Computed values

| Formula | Space group | Theory | Result |
|---|---|---|---|
| CaSWO6 | P3, trigonal | optB88-vdW | unit cell volume 120.9 Å³; number of formula units Z 1 |
| HgMgS2 | R3m | GGA-PBEsol | unit cell volume (hexagonal axes, 12 atoms) 287.5 Å³ |
| Mg3Ni2Cu | Cmmm | r2SCAN+rVV10 | unit cell volume (Z = 2) 168.4 Å³; volume per atom 14.04 Å³ |
| SrTa2SO5 | Cm, monoclinic | MACE-MPA-0 (machine-learned potential) | cell volume 291.8 Å³; number of formula units Z 2 |